Simulation summary

At the r2SCAN meta-GGA level, RuSn in Pm-3m shows a unit cell volume (2 atoms) of 33.02 Å³.